With r2SCAN meta-GGA, we obtain for Al2CuSc in P4/mmm, tetragonal a volume of the unit cell of 64.52 Å³ and a number of formula units Z of 1.
With HSE12s, we obtain for O4ScSr2 in I4/mmm, tetragonal a unit cell volume of 208.2 Å³ and a number of formula units Z of 2.
Calculations on CaCdVO3Te in P21 with r2SCAN+rVV10 yield a conventional cell volume (Z = 10) of 1408 Å³.
Calculations on Na2NbBr6 in R-3 with r2SCAN+rVV10 yield a unit cell volume (hexagonal axes, Z = 3) of 789.2 Å³ and a volume per atom of 29.23 Å³.